Formula	Space group	Case	Method	Result
orthorhombic ordered KI0.5Br0.5	Pmmn	-	r2SCAN+rVV10 shifted to the HSE06 gap	long-wavelength refractive index 1.67; optical dielectric constant 2.80; refractive index at 589 nm 1.71; long-wavelength birefringence 0.002; refractive-index anisotropy at 589 nm 0.002; reciprocal dispersive power 31
intermetallic Ba5ZnIn2	-	(010)-cut slab, about 7 Å thick (on the ordered crystal's own axes)	DFT (r2SCAN)	N(E) within ~0.2 eV of E_F 0.772 states/eV per atom